Calculated properties

Y-Cu-Au-Al compound Y2CuAu3Al4 (P-4m2) / DFT-r2SCAN / field gradient Vzz (Y) 3.51 ×10²¹ V/m² / field gradient's asymmetry (Y) 0.08 / field gradient Vzz (Cu) -1.11 ×10²¹ V/m² / field gradient's asymmetry (Cu) 0.00 / quadrupole coupling size (Cu) 5.93 MHz / highest NQR line (Cu) 2.96 MHz
TaSi5CGe5 (P3m1) / vdW-DF3-opt1 (remark: doubtful: it includes the strain energy of another functional's geometry) / formation energy 0.4 eV/atom